Simulation summary

Calculations on Sb$_{3}$O$_{4}$Br (space group P4/mmm, tetragonal) with DFT (LDA) yield a volume per atom of 16 Å^3/atom.

Calculations on C14H15N3OS2 (space group P-1) with r2SCAN+rVV10 shifted to the HSE06 gap yield a refractive index at 589 nm in a direction 32° from the a axis of 1.71, a n (λ = 589 nm, E at 37° to c) of 1.97 and a RI at 589 nm (vibration direction 39° from b) of 2.01.

With DFT (r2SCAN), we obtain for GaPd$_{7}$Ge$_{2}$ (space group I4/mmm, tetragonal) a germanium 4s occupation number per atom of 1.4, an occupied Ge 4s band center relative to the Fermi level of -9.66 eV, a germanium 4p occupation number per atom of 2.7 and an occupied Ge 4p band center relative to the Fermi level of -4.35 eV.

With DFT (r2SCAN), we obtain for FeHf$_{6}$Te$_{2}$ (space group P$\bar{6}$2m, hexagonal) a shear modulus μ of 69 GPa and a tensile modulus of 176 GPa.

Calculations on Au$_{5}$Ag$_{5}$Pd$_{2}$ (space group C2/m, monoclinic) with DFT (r2SCAN) yield an interband contribution to ε$_{2}$ at 0.5 eV of 76, an interband contribution to ε$_{2}$ at 0.75 eV of 33, an interband contribution to ε$_{2}$ at 1 eV of 23, an interband contribution to ε$_{2}$ at 1.25 eV of 15, an interband contribution to ε$_{2}$ at 1.5 eV of 12 and an interband contribution to ε$_{2}$ at 2 eV of 9.8.

Calculations on Sn$_{3}$Pt$_{12}$Fe (space group P4/mmm, tetragonal) with DFT (r2SCAN) yield a DOS at E$_{F}$ with SOC of 0.40 per eV per atom.

With DFT (r2SCAN), we obtain for GaZnPS (space group R3m, rhombohedral) a maximum directional lattice thermal conductivity at 300 K from the Boltzmann transport equation with r2SCAN of 33.02 W/m-K.

With DFT (r2SCAN), we obtain for CuRh$_{5}$Sc$_{4}$ (space group P4/mmm, tetragonal) a Rh–Cu nearest-neighbor distance of 2.63 Å and a Sc–Rh nearest-neighbor distance of 2.70 Å.